DFT results

[HSE] Ti15PdSr16O48 in Fm-3m: volume of the unit cell = 3779 Å³, number of formula units Z = 4
[N12] AlIrTiCa in F-43m: volume of the unit cell (16 atoms) = 264.3 Å³
[DFT-LDA] MgHfSb2 in R-3m: volume of the unit cell (hexagonal axes, Z = 3) = 290.3 Å³
[r²SCAN] BiHf2Zn2Sb in Imma: volume of the unit cell = 519.6 Å³, number of formula units Z = 4
[r²SCAN] Sc2S in P6_3/mmc: volume of the unit cell = 125.9 Å³, number of atoms in the cell = 6
[HSE] Hg2SSe in P-4m2: volume of the unit cell = 221.4 Å³, number of formula units Z = 2
[r2SCAN+rVV10] NiAuTe in Cm: volume of the unit cell = 2673 Å³, number of formula units Z = 48
[r2SCAN+D3(BJ)] pyrochlore Hf2La2O7 in Fd-3m: volume of the unit cell (Z = 8) = 1242 Å³
[r²SCAN] Rh4Ni3 in Immm: volume of the unit cell = 177.4 Å³, number of formula units Z = 2
[revTPSS] Al2CS in P3m1: volume of the unit cell = 61.86 Å³, number of atoms in the cell = 4, volume per atom = 15.46 Å³
[GFN1-xTB (tight binding)] TiVCN in P4/mmm: volume of the unit cell (4 atoms) = 35.15 Å³, volume per atom = 8.788 Å³
[HSE] AgNa2As in Cmcm: volume of the unit cell (16 atoms) = 371.5 Å³
[MACE-MPA-0 (machine-learned potential)] Mn2GeAl in P4/mmm: volume of the unit cell = 52.14 Å³, number of formula units Z = 1, volume per atom = 13.04 Å³
[HISS] HfMnF6 in R-3: volume of the unit cell (hexagonal axes, Z = 3) = 418.5 Å³, volume per atom = 17.44 Å³
[GGA-PBEsol] Be2Nb in P6/mmm: volume of the unit cell (Z = 1) = 34.26 Å³, volume per atom = 11.42 Å³
[r²SCAN] Sr2Pd3Ag4 in Fmmm: volume of the unit cell (Z = 4) = 734.4 Å³, volume per atom = 20.40 Å³
[r²SCAN] α-Ti3SiC2: volume of the unit cell = 144.1 Å³, number of atoms in the cell = 12
[PBE+D3(BJ)] Ga4SeS3 in P3m1: volume of the unit cell = 179.7 Å³, number of formula units Z = 1
[HISS+SOC] SnAl3Ru4 in Pmmm: volume of the unit cell (8 atoms) = 110.2 Å³, volume per atom = 13.78 Å³
[r²SCAN] Ba4Na2O3 in C222: volume of the unit cell = 702.0 Å³, number of formula units Z = 2, volume per atom = 39.00 Å³
[HSE06+D3] ScHfC2N5 in C2: volume of the unit cell = 431.3 Å³, number of formula units Z = 4, volume per atom = 11.98 Å³
[PET-MAD-S 1.6+D3(BJ) (machine-learned potential)] GaInSe2 in P6_3mc: volume of the unit cell = 215.0 Å³, number of atoms in the cell = 8, volume per atom = 26.87 Å³
[GGA-PBE] Li6CuO10 in Cm: volume of the unit cell (34 atoms) = 316.5 Å³
[HSE] Ag2S in P2_12_12_1: volume of the unit cell (12 atoms) = 233.4 Å³, volume per atom = 19.45 Å³